Simulation summary

formula & space group & functional & magnetization M [μB per atom] \\
\hline
Ir$_3$La$_2$NiSi$_4$ & No. 115 & r2SCAN meta-GGA & 0.00 \\
ScHf2N3 & P63mc & r2SCAN meta-GGA & 0.00 \\
FrRuF$_6$ & No. 148 & HSE06 hybrid DFT & 0.38 \\
manganese distannide & No. 140 & GGA-PBEsol & 0.68 \\